DFT results

| compound | symmetry | system | functional | remark | result |
|---|---|---|---|---|---|
| As2 Ba1 Ga2 | P2$_{1}$/c | $\mathrm{Te_{As}}$, site 4e at 0.24 0.68 0.05, in the growth that favours it most | r²SCAN+rVV10 with HSE06 band edges | further charges may be stable | formation energy with Fermi level at valence band top (charge +1) 0.60 eV; formation energy with Fermi level at valence band top (charge 0) 2.13 eV; formation energy with Fermi level at valence band top (charge -1) 3.63 eV |
| Ag4 Ca1 Mg1 Zn2 | R$\bar{3}$m | - | DFT (r2SCAN) | - | field gradient Vzz (Ca) -0.90 ×10²¹ V/m²; field gradient's asymmetry (Ca) 0.00; quadrupole coupling size (Ca) 0.891 MHz; highest NQR line (Ca) 0.191 MHz; field gradient Vzz (Mg) -0.10 ×10²¹ V/m²; field gradient's asymmetry (Mg) 0.00 |